Simulation summary

[r²SCAN] hexagonal Ru₃CrSc₂ (P6₃/mmc), Mössbauer hyperfine parameters of 99Ru: Ru Mössbauer shift δ (w.r.t. Ru metal) = 0.23 mm/s, electric quadrupole interaction parameter eQV_zz for ruthenium = 0.21 mm/s, Vzz(Ru) = 2.69 ×10²¹ V/m², quadrupole asymmetry parameter for ruthenium = 0.29